Calculated properties

r2SCAN+rVV10 gives KSbTe2 (space group Fdd2) an E_form of -0.57 eV per atom.
r²SCAN predicts that HfPt2Th (space group Pnma) (treated as non-magnetic) has an E_form of -1.23 eV per atom.
r2SCAN+rVV10 gives CsGe2SiP3 (space group Pmc21) an E_form of -0.31 eV per atom.
r²SCAN gives CdNi4Sc (space group F-43m) an E_form of -0.34 eV per atom.
optB86b-vdW predicts that PdSeTe (space group P3m1) has an E_form of -0.32 eV per atom.
LAK predicts that C2SiTa (space group P3m1) (remark: doubtful: it includes the strain energy of another functional's geometry) has an E_form of 0.05 eV per atom.
PBE predicts that F6In2Zr (space group Pnnm) has an E_form of -2.85 eV per atom.
r²SCAN gives BeHf2SiTe (space group P-6m2) an E_form of -0.76 eV per atom.